Task: estimate the r2SCAN+rVV10 result for Nb1 Se6 Ta2 (space group C2/m).
Answer: unscreened plasma energy of free electrons 2.62 eV, least unscreened plasma energy over polarisations 1.12 eV, lowest plasmon 20.53 eV, sunlight absorbed by an opaque piece 59 %, daylight through a 10 nm film 50 % and width of hyperbolic range 0.10 eV

Task: estimate the DFT (r2SCAN) result for Mg5 P2 Si1 (space group R-3m).
Answer: net moment 0.00 μB/atom

Task: estimate the HSE06 + SOC result for the In0.0625Al0.3125Ga0.625N/GaN heterojunction (substrate: GaN(10−10)).
Answer: computed first layer's gap 3.431 eV and computed second layer's gap 3.222 eV

Q: What does DFT (r2SCAN) give for Am1 Ba2 O6 Zr1 (space group P4/mmm)?
A: The net moment is 0.00 μB/atom.

Q: What does r2SCAN+rVV10 give for Cs1 Li1 Mg1 S2 (space group C2/m)?
A: The hole mass (along b) is 1.5 m_e, the hole mass (at 17° from the normal to the ab plane) is 5.9 m_e and the hole mass (at 17° from a) is 7.0 m_e.

Task: estimate the hybrid DFT (HSE06) result for O8 Sr1 V3 (space group C2/m) (remark: the magnetic order is undecided).
Answer: net moment 0.08 μB/atom

Task: estimate the DFT (r2SCAN) result for Ge4 Hf2 Ni4 Ti1 (space group Immm).
Answer: states at Fermi level with spin-orbit coupling 0.28 per eV per atom

Task: estimate the DFT (r2SCAN) result for Mo1 Ta4 (space group R-3m).
Answer: density of states within about 0.2 eV of the Fermi level 1.020 states/eV per atom

Q: What does r2SCAN shifted to the HSE06 gap give for O8 Rb1 Sb1 V2 (space group Pnma)?
A: The refractive index at 589 nm (along a) is 1.98, the refractive index at 589 nm (along b) is 1.91 and the refractive index at 589 nm (along c) is 1.97.

Q: What does r2SCAN+rVV10 give for Pm-3m RuAl(100) on P63/mmc BaNiO3(11-20) (remark: this method failed a lab check: work of separation)?
A: The work of separation is 3.04 J/m².

Task: estimate the DFT (r2SCAN) result for Bi1 Br6 In1 Rb2 (space group Fm-3m).
Answer: onset of strong absorption (10 per μm) 1.680 eV, reflectance at 589 nm 27.89 %, refractive index at 589 nm 2.677, extinction coefficient at 589 nm 1.153, refractive index at 193 nm 1.457 and extinction coefficient at 193 nm 0.517

Q: What does vdW-DF2 give for Al1 In2 Lu1 (space group P4/mmm)?
A: The volume is 24.7 Å³/atom.

Task: estimate the DFT (r2SCAN) result for RbTlGeO3 (space group P-1).
Answer: volume 20.5 Å³/atom

Q: What does DFT (r2SCAN) give for La5 Mg2 Sc1 (space group I4/mmm)?
A: The states at the Fermi level is 1.19 per eV per atom.

Q: What does DFT (r2SCAN) give for As1 F6 In1 (space group R-3)?
A: The energy of formation is -2.26 eV/atom.

Q: What does DFT (r2SCAN) give for O3 Sb1 Y3 (space group C2/m) (at 300 K)?
A: The lattice thermal conductivity within one 100 nm grain (a) is 1.6 W/(m K), the lattice thermal conductivity within one 100 nm grain (b) is 2.5 W/(m K) and the lattice thermal conductivity within one 100 nm grain (c) is 1.3 W/(m K).

Task: estimate the DFT (r2SCAN) result for cubic NiP2.
Answer: rms displacement along one axis at 298 K (Ni) 0.054 Å and rms displacement along one axis at 298 K (P) 0.061 Å

Q: What does DFT-PBEsol give for As4 Ga3 In4 N3 (space group R3m)?
A: The lowest optical phonon at the zone centre (negative if imaginary) is 26.90 cm⁻¹.

Q: What does r2SCAN+rVV10 give for beta-HfNBr (space group R-3m) (at 600 K)?
A: The lattice thermal conductivity within one 100 nm grain (a) is 7.2 W/(m K), the lattice thermal conductivity within one 100 nm grain (b) is 7.2 W/(m K) and the lattice thermal conductivity within one 100 nm grain (c) is 0.45 W/(m K).

Q: What does DFT (r2SCAN) give for Ba1 Ir1 Ni2 (space group R3m)?
A: The states at the Fermi level per eV per atom of its element (Ba 5d) is 0.075, the states at the Fermi level per eV per atom of its element (Ni 3d) is 0.98 and the states at the Fermi level per eV per atom of its element (Ir 5d) is 1.09.

Task: estimate the DFT (r2SCAN) result for H9 Rb3 Rh2 (space group P63/mmc).
Answer: energy above hull 0.0 meV/atom, cohesive energy 2.79 eV/atom and density 3.43 g/cm³

Task: estimate the HISS result for B4 Ga3 P7 (space group I-4m2) (-3% biaxial strain in the (100) plane).
Answer: computed smallest direct gap 0.780 eV, energy relative to the unstrained cell 29.21 meV/atom and mean in-plane stress, positive in tension -10.99 GPa

Task: estimate the r2SCAN+U+rVV10 shifted to the HSE06 gap result for Br6 Cd1 Mn1 Na2 (space group R3).
Answer: refractive index at 589 nm (across c) 1.94 and refractive index at 589 nm (along c) 1.95

Task: estimate the DFT-PBEsol result for CsNaLiTaS4 (space group I-4).
Answer: energy of formation -1.20 eV/atom

Task: estimate the hybrid DFT (HSE06) result for a slab cut parallel to the (10-10) plane of C1 O2 Zr6 (about 15 Å thick (on the ordered crystal's own axes), with Se for the outermost O).
Answer: computed band gap 0.00 eV

Task: estimate the r2SCAN+rVV10 with HSE06 band edges result for a Sr-on-Cu antisite in Cu1 Sb1 Sr1 (space group P63/mmc) (in the growth that favours it most).
Answer: formation energy with Fermi level at valence band top (charge +1) 2.91 eV and formation energy with Fermi level at valence band top (charge 0) 3.28 eV

Q: What does DFT-PBEsol give for CoAg5 (space group P4/mmm)?
A: The bulk modulus is 131 GPa.

Task: estimate the RPA+ on r2SCAN's orbitals result for Ta diffusing interstitially in ordered zinc-blende SiGe (q = +1, unpaired electrons: 2) (remark: r2SCAN's gap at that k-point is only 0.44 eV in one structure, and the RPA is unsure at small gaps).
Answer: migration barrier (in all three dimensions) 2.13 eV

Task: estimate the DFT (r2SCAN) result for Zr5CP3 (space group P63/mcm).
Answer: field gradient Vzz (C) -0.77 ×10²¹ V/m², field gradient's asymmetry (C) 0.00, field gradient Vzz (P) 3.47 ×10²¹ V/m² and field gradient's asymmetry (P) 0.49

Task: estimate the DFT (r2SCAN) result for C1 Ga2 Mn6(101) surface (space group P4/mmm) (Mn2C termination above MnGa).
Answer: work function 3.69 eV

Q: What does DFT (r2SCAN) give for Ga1 La3(100) surface (space group Pm-3m) (half a plane of La termination above LaGa)?
A: The tensile surface stress averaged over directions is 1.1 N/m.

Q: What does r2SCAN with HSE06 band edges give for Ba vacancy in Ba2MgGa2P4 (space group C2/m) (in the growth that favours it most) (remark: further charges may be stable)?
A: The formation energy with Fermi level at valence band top (charge +2) is -0.62 eV, the formation energy with Fermi level at valence band top (charge 0) is 0.36 eV and the formation energy with Fermi level at valence band top (charge -2) is 1.90 eV.